crystal  space group  system  functional  remark  result
BaPdWO<sub>6</sub>  P312  -  r²SCAN shifted to the HSE06 gap  -  onset of direct absorption at 1 per μm 3.16 eV; theoretical onset above band gap 0.09 eV; onset of direct absorption at 10 per μm 3.52 eV; direct absorption at 589 nm 0.00 per μm; efficiency of an ideal solar cell 0.5 μm thick by direct absorption 2.9 %
LaFI<sub>2</sub>  P6<sub>3</sub>/mmc  -  PBEsol+D3(BJ)  -  elastic constant C13 18.99 GPa; elastic constant C33 54.67 GPa; elastic constant C44 17.87 GPa; Poisson's ratio (Hill average) 0.272
Cu<sub>2</sub>Al<sub>3</sub> (11-20)  P-3m1  8.2 Å film  HSE06 hybrid DFT  doubtful  density of states within about 0.2 eV of the Fermi level 0.188 states/eV per atom
Li<sub>2</sub>PuBr<sub>6</sub>  P-31c  -  r²SCAN+rVV10  -  effective density of valence states at 300 K 5.4e+19 per cm³; distance to the next valence band of its spin 0.00 eV; distance to the valence top of the other spin 0.52 eV
DyNiGe  Pnma  -  r2SCAN meta-GGA  -  electrons per atom (filled shells, Ge 4p) 3.2; band centre from the Fermi level (filled shells, Ge 4p) -2.81 eV
NaLaNb<sub>2</sub>O<sub>7</sub>  I-4m2  -  r2SCAN meta-GGA  -  net moment 0.00 μB/atom
dicopper tin trisulfide  Imm2  -2% biaxial strain in the (001) plane  GGA-PBEsol  -  lowest optical phonon at the zone centre (negative if imaginary) 65.25 cm⁻¹
Ra2La2MgTi3O12  R-3m  -  r2SCAN meta-GGA  -  energy above hull 30 meV/atom; cohesive energy 6.43 eV/atom; density 7.11 g/cm³; formation energy with spin-orbit coupling -3.398 eV/atom
Sr7Mn4O15  P21/c  -  r²SCAN+U and HSE06  -  strongest infrared line 380 cm-1; strongest infrared line's intensity 3621 km/mol; total infrared intensity 23058 km/mol; highest polar longitudinal frequency 822 cm-1
MnIrPd<sub>6</sub>  Fm-3m  -  r2SCAN meta-GGA  -  nearest neighbours (Ir–Pd) 2.75 Å; nearest neighbours (Mn–Pd) 2.75 Å
amorphous SiO<sub>2</sub>-P<sub>2</sub>O<sub>5</sub> (molar ratio 83:17)  -  -  r²SCAN with HSE06's shift  a learned potential made the glass  theoretical Tauc gap 7.476 eV; refractive index at 633 nm 1.493
sodium hexachloropalladate(IV)  R-3  -  r²SCAN+rVV10  -  electron mass (in the ab plane) 2.7 m_e; electron mass (along c) 1.5 m_e
Na6Co2O5  P42/mnm  -  r²SCAN+U  -  volume 14.7 Å³/atom
Ni4Pt5  P1  -  r2SCAN meta-GGA  metallic, and in good metals electrons carry most of the heat  bulk over shear modulus 2.71; longitudinal sound speed 4.49 km/s; transverse sound speed 2.23 km/s; mean sound speed 2.50 km/s; Debye temperature 313 K; minimum lattice thermal conductivity 0.88 W/(m K)
Rb<sub>2</sub>LiVS<sub>4</sub>  Fddd  at 300 K  r²SCAN+rVV10  -  frequency below which heat is carried (50%) 48 cm-1; frequency below which heat is carried (90%) 227 cm-1
NaLiZn<sub>2</sub>F<sub>6</sub>  C2/c  -  r2SCAN meta-GGA  -  electron density of states mass 0.66 m_e; effective density of conduction states at 300 K 1.4e+19 per cm³; distance to the next conduction band 2.79 eV; hole mass 4.1 m_e; hole density of states mass 6.8 m_e; effective density of valence states at 300 K 4.5e+20 per cm³